1. MgF₂(100)/HoNiSb(110) interface: r²SCAN+rVV10 work of separation 0.642 J/m^2, shortest nearest-neighbor distance across the interface 2.37 Å, interfacial dipole -0.0162 eV
2. Fm-3m ScS(100) on Fm-3m CeO2(110): r²SCAN+rVV10 (remark: this method failed a lab check: work of separation) work of separation 2.63 J/m^2